First-principles data

Compound  Space group  System  Method  Remark  Result  experiment
kappa-Al2O3  -  O vacancy, site 4a: 0.02 0.17 0.14  DD-RSH-CAM  -  transition level ε(1+/2+) measured from the VBM 4.56 eV; transition level ε(1+/2+) measured down from the CBM 4.52 eV; transition level ε(0/1+) measured from the VBM 4.72 eV; transition level ε(0/1+) measured down from the CBM 4.36 eV; transition level ε(1−/0) measured from the VBM 8.06 eV; transition level ε(1−/0) measured down from the CBM 1.02 eV  -
3C-SiC  -  N in an interstitial position  r2SCAN with HSE06 band edges  -  transition level ε(1+/2+) measured from the VBM 0.55 eV; transition level ε(1+/2+) measured down from the CBM 1.68 eV  -
cotunnite HfO2  -  Al replacing Hf  hybrid DFT (HSE06)  -  transition level ε(1−/1+) measured from the VBM 1.58 eV; transition level ε(1−/1+) measured down from the CBM 3.40 eV  -
MgMoO4·H2O  P-1  F replacing O, 2i site at (0.14, 0.63, 0.83)  r2SCAN with HSE06 band edges  -  transition level ε(0/1+) measured from the VBM 4.00 eV; transition level ε(0/1+) measured down from the CBM 1.70 eV  -
AlAgTe2  I-42d  I replacing Te  r2SCAN+rVV10 with HSE06 band edges  -  transition level ε(0/1+) measured from the VBM 1.57 eV; transition level ε(0/1+) measured down from the CBM 0.54 eV; transition level ε(1−/0) measured from the VBM 1.78 eV; transition level ε(1−/0) measured down from the CBM 0.33 eV  -
c-Si  -  Co in an interstitial position  DFT (r2SCAN)  -  transition level ε(0/1+) measured from the VBM 0.53 eV  Si (Fd-3m): defect level above the valence band 0.31 eV (for Co, donor, assigned to interstitial Co, site assignment unconfirmed)
ZrHfO4  Pc  Hf vacancy, ordered alloy phase  hybrid DFT (HSE06)  v_Hf(0) can rearrange into a lower defect; the host may rearrange around v_Hf(0); the host may rearrange around v_Hf(-1); v_Hf can rearrange into a lower defect  transition level ε(1−/0) measured from the VBM 1.56 eV; transition level ε(1−/0) measured down from the CBM 4.02 eV  -
In40O60 glass  -  Nb replacing In, site-averaged  hybrid DFT (HSE06)  this method failed its lab check; a learned potential made the glass; only 1 of 6 sites gave a value  transition level ε(0/2+) measured from the VBM 2.56 eV; transition level ε(0/2+) measured down from the CBM -0.47 eV  -
Al4SrO7  C2/c  Sr vacancy  r2SCAN with HSE06 band edges  further charges may be stable  transition level ε(2−/1−) measured from the VBM 1.56 eV; transition level ε(2−/1−) measured down from the CBM 3.99 eV  -
Cu2CdSnS4  Pmn21  In on Cd's site  hybrid DFT (HSE06)  -  transition level ε(0/1+) measured from the VBM 1.12 eV; transition level ε(0/1+) measured down from the CBM 0.01 eV  -
NbScO4  Pnc2  Mg replacing Sc  r2SCAN with HSE06 band edges  -  transition level ε(1+/2+) measured from the VBM 0.83 eV; transition level ε(1+/2+) measured down from the CBM 4.09 eV; transition level ε(0/1+) measured from the VBM 0.92 eV; transition level ε(0/1+) measured down from the CBM 4.00 eV; transition level ε(1−/0) measured from the VBM 1.00 eV; transition level ε(1−/0) measured down from the CBM 3.91 eV  -
Na2LuMoO8P  Ibca  Zr replacing Lu  hybrid DFT (HSE06)  further charges may be stable  transition level ε(0/1+) measured from the VBM 4.77 eV; transition level ε(0/1+) measured down from the CBM 0.94 eV  -
tetragonal ZrO2  -  Co in an interstitial position  r2SCAN with HSE06 band edges  further charges may be stable  transition level ε(2+/3+) measured from the VBM 2.58 eV; transition level ε(2+/3+) measured down from the CBM 3.12 eV; transition level ε(1+/2+) measured from the VBM 3.08 eV; transition level ε(1+/2+) measured down from the CBM 2.62 eV  -
BN  P6_3/mmc  N vacancy  r2SCAN+rVV10 with HSE06 band edges  The perfect crystal gains by a distortion that a defect or a carrier set off in another calculation, so it is probably unstable at 0 K, and these numbers are for the undistorted form; From another starting structure this defect rearranged the whole cell, so a lower form exists, its energies are upper limits, and its levels may be wrong  transition level ε(0/1+) measured from the VBM 2.82 eV; transition level ε(0/1+) measured down from the CBM 1.95 eV; transition level ε(1−/0) measured from the VBM 3.98 eV; transition level ε(1−/0) measured down from the CBM 0.78 eV  -
BiAc2Rb3S6  C2/m  Bi vacancy  r2SCAN+rVV10 with HSE06 band edges  -  transition level ε(1+/3+) measured from the VBM 0.56 eV; transition level ε(1+/3+) measured down from the CBM 3.20 eV; transition level ε(2−/1+) measured from the VBM 1.09 eV; transition level ε(2−/1+) measured down from the CBM 2.67 eV; transition level ε(3−/2−) measured from the VBM 1.42 eV; transition level ε(3−/2−) measured down from the CBM 2.34 eV  -
ZnMg4O5  C2/m  Li replacing Mg, 4i site at (0.2, 0, 0.8)  r2SCAN with HSE06 band edges  further charges may be stable  transition level ε(1−/0) measured from the VBM 1.09 eV; transition level ε(1−/0) measured down from the CBM 4.30 eV  -